Calculated properties

compound	space group	theory	remark	result
Nb4Ta4Ge3C6	P-6m2, hexagonal	r2SCAN	with spin-orbit coupling	E_compound − E_competing phases 31 meV atom⁻¹
CdSbO3	R3, rhombohedral	r2SCAN+rVV10	with spin-orbit coupling	E_compound − E_competing phases 122 meV atom⁻¹
Nb4MoGaAl2	I4/mcm	r2SCAN	-	E_compound − E_competing phases 53 meV atom⁻¹; DOS(EF) 0.81 per eV per atom
Bi2Sr2O2S3	C2/m, monoclinic	r2SCAN+rVV10	with spin-orbit coupling	E_compound − E_competing phases 47 meV atom⁻¹
ScYLi2C2	R3m, rhombohedral	r2SCAN	-	E_compound − E_competing phases 72 meV atom⁻¹
CdSiTe3	P-31m, trigonal	r2SCAN+D4	-	E_compound − E_competing phases 100 meV atom⁻¹; DOS(EF) 0.76 per eV per atom
AuScS2	R-3m	r2SCAN+rVV10	with spin-orbit coupling	E_compound − E_competing phases 50 meV atom⁻¹
Sn6Rh2Ge	P-3m1, trigonal	r2SCAN	-	E_compound − E_competing phases 21 meV atom⁻¹; DOS(EF) 0.28 per eV per atom